DFT results

[r2SCAN] Ga5Ru3Y2 (Ibam): DOS at EF = 0.57 per eV per atom
[r2SCAN] In4PtIrSr2 (Amm2): DOS at EF = 0.41 per eV per atom
[r2SCAN] PtPd2Y8 (C2/m): DOS at EF = 0.90 per eV per atom
[r2SCAN] CuCo3Sc4 (P4/mmm): DOS at EF = 0.46 per eV per atom
[r2SCAN] Zr5MnSb3 (P-62m): DOS at EF = 0.57 per eV per atom
[r2SCAN] hexagonal Al3Pu: DOS at EF = 0.80 per eV per atom
[r2SCAN] PtRh2Co (P4/mmm): DOS at EF = 0.81 per eV per atom
[r2SCAN] Ni3Ge2 (Pnma): DOS at EF = 0.56 per eV per atom
[r2SCAN+U] VNb3Ba4O12 (Im-3m): DOS at EF = 0.15 per eV per atom
[r2SCAN] CaYAu2 (Amm2): DOS at EF = 0.51 per eV per atom
[r2SCAN] Pt2RhFe (Cmmm): DOS at EF = 0.83 per eV per atom
[r2SCAN] PuCeH4 (P4/mmm): DOS at EF = 0.18 per eV per atom
[r2SCAN] ordered Mg1.5Zn1.5Pd (Cmcm): DOS at EF = 0.36 per eV per atom
[r2SCAN] Pt2ScLa2 (P4/mbm): DOS at EF = 1.08 per eV per atom
[r2SCAN] Ga2Ta3N (P4_132): DOS at EF = 0.26 per eV per atom
[r2SCAN] Hf11N12 (P-1): DOS at EF = 0.22 per eV per atom
[r2SCAN] Ag2Mg2Ca (I4/mmm): DOS at EF = 0.46 per eV per atom
[r2SCAN] Mg2MnAu9 (P4/mmm): DOS at EF = 0.31 per eV per atom
[r2SCAN] GaTi5Sb3 (P6_3/mcm): DOS at EF = 0.53 per eV per atom
[r2SCAN] AgMgCa2 (P4/mmm): DOS at EF = 0.80 per eV per atom
[r2SCAN] Zn16CuLa2 (R3m): DOS at EF = 0.31 per eV per atom
[r2SCAN] OsErB4 (Pbam): DOS at EF = 0.13 per eV per atom
[r2SCAN] Y2AuAl2 (C2/m): DOS at EF = 0.51 per eV per atom
[r2SCAN] NiAgAs2 (P-3m1): DOS at EF = 0.33 per eV per atom
[r2SCAN] AlCo2Mg (P4/mmm): DOS at EF = 0.45 per eV per atom
[r2SCAN] MnCrAs (F-43m): DOS at EF = 0.42 per eV per atom
[r2SCAN] Sc3Cu4Ge2Si2 (Immm): DOS at EF = 0.18 per eV per atom
[r2SCAN+rVV10] ZnEuKTe3 (Cmcm): DOS at EF = 0.54 per eV per atom
[r2SCAN] Pt2Ni (Immm): DOS at EF = 1.03 per eV per atom
[r2SCAN] RhSm3 (Pnma): DOS at EF = 0.94 per eV per atom
[r2SCAN+rVV10] NiBiTe (P3m1): DOS at EF = 0.38 per eV per atom
[r2SCAN+rVV10] Bi4Au3CaBa2 (P-4m2): DOS at EF = 0.15 per eV per atom